With MACE-MPA-0 (machine-learned potential), we obtain for a neutral Y interstitial in Sc6YLa (P-6m2) (24-atom supercell, referenced to the pure elements) a formation energy of 2.00 eV.

With r2SCAN, we obtain for CuCa2NSe (P4/mmm) a distance to the next valence band of 0.00 eV.

Calculations on BiCuSnS4 (Imma) with HSE06+SOC yield a undoped conductivity over relaxation time (c, 300 K) of 0.0075 ×10¹⁸ per Ω m s, a undoped conductivity over relaxation time (c, 600 K) of 0.35 ×10¹⁸ per Ω m s and a undoped conductivity over relaxation time (c, 900 K) of 1.6 ×10¹⁸ per Ω m s.

With r2SCAN+rVV10, we obtain for IrInBr6 (C2) a mean Bader basin volume (In) of 15.4 Å³, a mean Bader basin volume (Ir) of 16.2 Å³ and a mean Bader basin volume (Br) of 32.9 Å³.

Calculations on AuSn2Sb (R3m) with optB88-vdW yield a theoretical band gap of 0.00 eV.

Calculations on C14H11Cl2NO (P-1) with r2SCAN+rVV10 yield a volume of 10.3 Å³/atom.

With r2SCAN, we obtain for In4Rh4Ca3 (I-43m) a mean Bader basin volume (Ca) of 16.2 Å³, a mean Bader basin volume (Rh) of 23.5 Å³ and a mean Bader basin volume (In) of 28.5 Å³.

Calculations on Sb(01-15) [R-3m]/BaSrTi2O6(110) [I4mm] [perovskite (100)] with r2SCAN+rVV10 (remark: this method failed a lab check: work of separation) yield a work of separation of 0.38 J/m².

With r2SCAN+rVV10, we obtain for ordered Mg0.5Zn0.5Te (P-4m2) a volume of 30.7 Å³/atom.

Calculations on a vacancy–Zn defect pair (V_In–Zn_Ga) in ZnGaInO4 (P2/m) (ordered arrangement of the alloy atoms) with r2SCAN (remark: the host may rearrange around Zn_Ga–v_In(-1); Zn_Ga–v_In can rearrange into a lower defect; the host may rearrange around v_In(0)) yield a binding energy (positive if they attract) (Zn_Ga(-1) + v_In(0) → Zn_Ga–v_In(-1)) of 0.30 eV.

With r2SCAN, we obtain for TiIrAl (P63/mmc) a site moments (Ti) of 0.38 μB.

With strained cells' levels (r2SCAN, without spin-orbit coupling), we obtain for BiSb3S6 (P21/m) an electrons' deformation potential of 2.5 eV.

With r2SCAN, we obtain for Ni6GaGe (P4/mmm) a nearest neighbours (Ni–Ge) of 2.49 Å, a nearest neighbours (Ni–Ni) of 2.49 Å and a nearest neighbours (Ni–Ga) of 2.50 Å.

Calculations on La2Sn2O7(100) [Fd-3m]/AlP(100) [F-43m] with r2SCAN+rVV10 yield a shortest distance across of 1.81 Å.

With r2SCAN, we obtain for SnZr6N (R-3) a colour CIELAB (L*) of 77, a colour CIELAB (a*) of 0.00, a colour CIELAB (b*) of 2 and a colour CIELAB (C*) of 2.

Calculations on NiSrH3 (Cmcm) with r2SCAN yield a largest atomic moment of 0.38 μB, a magnetisation of 0.00 T and a lead of parallel spins over the best other order of -23 meV per magnetic atom.